compound	symmetry	system	theory	remark	result
CaMg3Ni2	P6/mmm	-	DFT-r2SCAN	-	avg. Bader charge (Ca) 1.34 e; avg. Bader charge (Mg) 1.28 e; avg. Bader charge (Ni) -2.59 e
KLi2TiCl6	P-1	-	r2SCAN+U+rVV10	-	spin splitting between the valence band edges 1.78 eV; fully spin-polarised energy range at the bottom of the conduction band 0.64 eV
Ba2WO3F4	Cc	interstitial oxygen	DFT-HSE06	-	(2+/+) CTL above the VBM 1.07 eV; (2+/+) CTL below the CBM 4.23 eV; (+/0) CTL above the VBM 1.53 eV; donor ionization energy (+/0) 3.77 eV; (0/2-) CTL above the VBM 3.73 eV; (0/2-) CTL below the CBM 1.56 eV
La2NiPd3Ga2	P3m1	(0001) surface plane, outermost layer Pd, subsurface Ga, Pd, La and Pd	DFT-r2SCAN	-	E_vac − E_F 4.43 eV
BaCuSn2	Cmcm	(131) surface plane	DFT (LDA)	-	specific surface energy 0.71 J m⁻²
AlN	F-43m	interstitial N	r2SCAN with HSE06 band edges	further charges may be stable	full width at half maximum of the emission band at 300 K for hole capture at charge 0 0.79 eV
ZnSe	-	Al migration by the interstitial mechanism, zinc-blende, charge +3	DFT-r2SCAN	In r2SCAN a form with the displaced host atom further from the guest, or the host further rearranged, lies up to 0.2 eV below the lowest compact form; this method missed its lab check	barrier to long-range migration in 3D 1.51 eV
Ag6MnSe4	I-42m	-	DFT-r2SCAN	-	volume per atom 21.1 A^3/atom
LiO2Cl	P42/ncm	free-standing 2D crystal, 2 ML	r2SCAN+D3(BJ)	-	cleavage energy 0.35 J m⁻²
GaN0.923P0.077	F-43m	random alloy	DFT-HSE06	-	theoretical E_g 2.07 eV
Ti2Bi	I4/mmm	-	DFT-r2SCAN	-	K_0 75 GPa
LiSnI3	Cmc21	-	r2SCAN+rVV10	-	energy above hull (E_hull) 25 meV per atom; cohesive energy of the solid 2.72 eV/atom; mass density 4.37 g/cm^3; formation enthalpy with spin-orbit coupling -0.817 eV/atom
La2CrRuO6	P21/c	neutral O vacancy, O-rich	DFT-r2SCAN	-	defect formation enthalpy ΔH_f 4.65 eV
WMoRuCo5	C2	-	DFT-r2SCAN	-	lattice parameter a 9.677 Å; unit-cell parameter b 8.904 Å; cell parameter along the c axis 6.571 Å; mass density 11.97 g/cm^3; mean nearest-neighbour distance 2.497 Å; lattice angle β of the conventional cell 96.55 °
BaMg6Zn4	P-6m2	tin on the zinc site (8-fold site), on 1 of 12 sublattice sites	rVV10	-	density of states within about 0.4 eV of the Fermi energy 0.392 states/eV per atom
trigonal Si3N4(10-10) covered by ScF3(110)	-	-	r2SCAN+rVV10 with HSE06 band edges	-	valence-band edge of the film above that of the substrate -3.96 eV; conduction-band edge of the film above that of the substrate -1.31 eV
AuSi2	Pbca	-	rev-vdW-DF2	-	volume per atom 17.8 A^3/atom
InAl2P2As	I-4m2	-	GFN1-xTB (tight binding)	-	C44 37.65 GPa; Poisson's ratio (Voigt–Reuss–Hill average) 0.323; hardness (Vickers, empirical estimate) 4.142 GPa; longitudinal acoustic velocity (polycrystalline average) 5.330 km s⁻¹; transverse acoustic velocity v_T in polycrystalline form 2.724 km s⁻¹; Θ_D (elastic) 320.0 K
LiAsF6·H2O	Imma	-	DFT-r2SCAN	-	B/G 1.44; longitudinal speed of sound 4.02 km s⁻¹; shear wave velocity 2.41 km s⁻¹; mean sound speed 2.67 km s⁻¹; θ_D 359 K; minimum lattice thermal conductivity κ_min 1.0 W/(m·K)
Lu5CSe4	I4/m	-	DFT-r2SCAN	-	Θ_D (elastic) 280.9 K
BaCe2ZnS5	I4/mcm	-	DFT-HSE06	-	theoretical smallest direct gap 2.21 eV
WS4	C2/c	neutral tungsten monovacancy, at the W-rich extreme	r2SCAN+rVV10	-	defect formation enthalpy ΔH_f 2.69 eV
Sr2PoS	P4/mmm	-	DFT-r2SCAN	-	average ε_∞ 5.179; directionally averaged long-wavelength refractive index 2.276; birefringence (n_e − n_o) -0.037
SmCoIn5	P4/mmm	-	DFT-r2SCAN	-	CIE 1976 lightness 83; CIELAB a* (+ red, − green) -2; CIE b* 0.00; CIELAB chroma 2